Task: estimate the GGA-PBEsol result for GaBP2 (R3m).
Answer: unit-cell volume (hexagonal axes, Z = 3) 187.4 Å³

Task: estimate the WC result for zinc-blende CdS (F-43m).
Answer: unit-cell volume 195.7 Å³, number of atoms in the cell 8 and volume per atom 24.47 Å³

Q: What does r²SCAN give for Tl2ErF5 (Immm)?
A: The unit-cell volume (Z = 2) is 319.7 Å³ and the volume per atom is 19.98 Å³.

Q: What does SevenNet-0 (machine-learned potential) give for delafossite CuAlO$_{2}$ (R$\bar{3}$m)?
A: The unit-cell volume (hexagonal axes, Z = 3) is 122.7 Å³.

Task: estimate the r²SCAN result for RbKCaAuBi (P4/nmm).
Answer: unit-cell volume 425.6 Å³, number of atoms in the cell 10 and volume per atom 42.56 Å³

Task: estimate the PET-MAD-S 1.6 (machine-learned potential) result for Na$_{2}$Au$_{2}$TeSe (P4mm).
Answer: unit-cell volume 141.8 Å³, number of atoms in the cell 6 and volume per atom 23.63 Å³

Q: What does rev-vdW-DF2 give for HfGeTe4 (Pmn21)?
A: The unit-cell volume is 1554 Å³, the number of formula units Z is 8 and the volume per atom is 32.38 Å³.

Q: What does GGA-PBEsol give for ScGeSe (P4/nmm)?
A: The unit-cell volume is 113.2 Å³, the number of formula units Z is 2 and the volume per atom is 18.86 Å³.

Task: estimate the r²SCAN result for Nb$_{7}$Ru$_{6}$B$_{8}$ (Immm).
Answer: unit-cell volume 497.7 Å³, number of atoms in the cell 42 and volume per atom 11.85 Å³

Task: estimate the MACE-MPA-0+D3(BJ) (machine-learned potential) result for C21H12OSe2 (P2/c) (remark: doubtful: it relaxed to a cell whose proportions differ from the given one's by over 8%).
Answer: unit-cell volume (72 atoms) 819.4 Å³ and volume per atom 11.38 Å³

Task: estimate the GGA-PBEsol result for InB$_{4}$N$_{5}$ (Cm) (remark: doubtful: it relaxed to a cell whose proportions differ from the given one's by over 8%).
Answer: unit-cell volume (20 atoms) 146.2 Å³

Task: estimate the GGA-PBE result for CuAu-ordered Ga$_{0.5}$Al$_{0.5}$N.
Answer: unit-cell volume 44.86 Å³, number of atoms in the cell 4 and volume per atom 11.21 Å³

Task: estimate the rev-vdW-DF2 result for Tl2O (R-3m).
Answer: unit-cell volume (hexagonal axes, Z = 6) 420.0 Å³ and volume per atom 23.33 Å³

Q: What does GGA-PBEsol give for BaSnZrNbO$_{6}$ (F$\bar{4}$3m)?
A: The unit-cell volume (40 atoms) is 550.6 Å³ and the volume per atom is 13.76 Å³.

Task: estimate the PET-OMAD-S (machine-learned potential) result for Sc$_{8}$B$_{2}$N$_{2}$Se$_{3}$S (C2/m).
Answer: unit-cell volume 504.0 Å³ and number of atoms in the cell 32

Task: estimate the rVV10 result for NiPS (P3m1).
Answer: unit-cell volume (3 atoms) 47.21 Å³